{"formula": "Pt₃In", "sg": "P6₃/mmc", "xc": "r2SCAN", "NN Pt–Pt separation [Å]": 2.80, "minimum Pt–In interatomic distance [Å]": 2.85}
{"formula": "BaSiF₆(10-10) (R-3m) deposited on HfZrO₄(001) (P2₁) [ferroelectric hafnia (100)]", "xc": "r2SCAN+rVV10", "work per unit area to separate the interface into two free surfaces [J/m2]": 0.679, "shortest nearest-neighbour distance across the interface [Å]": 2.31, "interfacial dipole shift [eV]": -0.749}
{"formula": "NaFeP2O7", "sg": "P21/c", "xc": "r2SCAN+U", "electron effective mass along an axis tilted 3 degrees from [101] [m0]": 29}
{"formula": "HP-KB3O5", "sg": "C2/c", "case": "electrons", "xc": "HSE06 with spin–orbit coupling", "thermopower S with 1e+18 carriers/cm³ at 900 K [μV K⁻¹]": -583, "thermopower S with 1e+19 carriers/cm³ at 900 K [μV K⁻¹]": -386, "thermopower S with 1e+20 carriers/cm³ at 900 K [μV K⁻¹]": -198}
{"formula": "Al₅₀N₅₀ glass", "case": "substitutional Sn impurity at the Al site", "xc": "HSE06", "remark": "this method missed its lab check in oxides; a learned potential made the glass; only 3 of 6 sites gave a value", "σ[ε_vert(+1→0) − E_VBM] over sites [eV]": 0.41}
{"formula": "HfSi₂GeO₈", "sg": "Immm", "xc": "PET-MAD-S 1.6+D3(BJ) (machine-learned potential)", "lowest zone-center optical phonon frequency (negative if imaginary) [cm^-1]": 81.63, "average lattice thermal conductivity at 300 K [W m-1 K-1]": 11.65, "κl,avg (300 K, no isotope scattering) [W m-1 K-1]": 11.82}
{"formula": "ZnTa2O6", "sg": "P42/mnm", "xc": "PBEsol", "static εr": 40.1, "measured": "ZnTa2O6 (Pbcn): static permittivity = 38 (ceramic, 298 K)"}
{"formula": "Suzuki-type Li6MgBr8", "sg": "Fm-3m", "case": "(210) surface", "xc": "r2SCAN", "E_surf [J/m2]": 0.24}